As<sub>3</sub>Sr [C2/m, #12] by DFT (PBEsol) → conventional cell volume (16 atoms) 398.0 Å³
HfPb [Cmcm, #63] by DFT (r2SCAN) (remark: doubtful) → conventional cell volume (Z = 4) 195.3 Å³, volume per atom 24.41 Å³
HfV<sub>5</sub> [P-3m1, #164] by r2SCAN+SOC → conventional cell volume (6 atoms) 88.06 Å³, volume per atom 14.68 Å³
AgHfSc [Pnma, #62] by MACE-MPA-0 (machine-learned potential) → conventional cell volume 252.7 Å³, number of atoms in the cell 12
TlSiTe2 [I-42m] by DFT (r2SCAN) → conventional cell volume (32 atoms) 1204 Å³
Ti4S4TeSe3 [P3m1] by PBE+D3(BJ) → conventional cell volume (12 atoms) 240.5 Å³
HfTiN2 [P-3m1] by PET-OMat-S (machine-learned potential) → conventional cell volume 44.60 Å³, number of formula units Z 1
GeSc2Se2Te2 [I-4m2] by DFT (PBE) → conventional cell volume 376.1 Å³, number of atoms in the cell 14
Li<sub>2</sub>MgSe<sub>4</sub>Zr [P2/m, #10] by TM → conventional cell volume (8 atoms) 160.0 Å³, volume per atom 20.00 Å³
ordered ZrAl<sub>0.5</sub>In<sub>0.5</sub> [I4/mmm, #139] by BEEF-vdW → conventional cell volume (8 atoms) 167.1 Å³
SrPtGe [P213] by DFT (PBEsol) → conventional cell volume 286.1 Å³, number of formula units Z 4
Zr2SiAsS2 [P-4m2] by DFT (r2SCAN) → conventional cell volume 105.8 Å³, number of atoms in the cell 6
AlPd<sub>2</sub>Sr [R-3m, #166] by DFT (PBEsol) → conventional cell volume (hexagonal axes, Z = 3) 258.2 Å³
AcAuO<sub>2</sub> [R-3m, #166] by r2SCANh → conventional cell volume (hexagonal axes) 253.0 Å³, number of atoms in the cell 12
C<sub>15</sub>H<sub>10</sub>BrFO [P-1, #2] by r2SCAN+rVV10 → conventional cell volume (Z = 2) 580.7 Å³
Ba<sub>3</sub>OS<sub>2</sub> [P-3m1, #164] by OFR2 → conventional cell volume (Z = 1) 165.7 Å³, volume per atom 27.62 Å³
Nb<sub>2</sub>O<sub>8</sub>TiZn [Cm, #8] by DFT (r2SCAN) → conventional cell volume 269.5 Å³, number of formula units Z 2, volume per atom 11.23 Å³
B<sub>2</sub>BaMgO<sub>5</sub> [C2, #5] by DFT (r2SCAN) → conventional cell volume (Z = 2) 236.1 Å³
InScZn [F-43m, #216] by DFT (r2SCAN) → conventional cell volume (12 atoms) 255.2 Å³, volume per atom 21.27 Å³
Ti12O23(O2) [Cm] by DFT (r2SCAN) → conventional cell volume 826.6 Å³, number of formula units Z 2, volume per atom 11.17 Å³
NiPdSi [P4/nmm, #129] by DFT (r2SCAN) → conventional cell volume (6 atoms) 75.51 Å³
IrMn [P4/mmm, #123] by DFT (r2SCAN) → conventional cell volume (Z = 1) 27.35 Å³
AlSeTe<sub>3</sub>TlZn [P1, #1] by r2SCAN+D3(BJ)-ATM → conventional cell volume (7 atoms) 215.2 Å³, volume per atom 30.74 Å³
Cu<sub>2</sub>S<sub>6</sub>TeV<sub>3</sub> [P-62m, #189] by PET-MAD-S 1.6 (machine-learned potential) → conventional cell volume (Z = 1) 201.2 Å³
Fe9Se8 [P4mm] by DFT (r2SCAN) → conventional cell volume (Z = 1) 349.7 Å³
FeNbRbS<sub>3</sub> [P2<sub>1</sub>/m, #11] by DFT (r2SCAN) → conventional cell volume (12 atoms) 263.3 Å³
Sr3Ni2H9 [I4/mmm] by DFT (r2SCAN) → conventional cell volume 296.5 Å³, number of formula units Z 2, volume per atom 10.59 Å³
GePdSi [P4/nmm, #129] by DFT (PBEsol) → conventional cell volume (Z = 2) 96.40 Å³
C<sub>3</sub>N<sub>2</sub>Ti<sub>6</sub> [C2/m, #12] by DFT (r2SCAN) → conventional cell volume 237.9 Å³, number of atoms in the cell 22
Ba2AgSn6 [P-3m1] by DFT (r2SCAN) → conventional cell volume (9 atoms) 267.4 Å³
MgSc2Ga [P4/mmm] by hybrid DFT (HSE06) → conventional cell volume (Z = 1) 82.10 Å³
rock-salt CaO [Fm-3m, #225] by DFT (PBE) → conventional cell volume (Z = 4) 112.7 Å³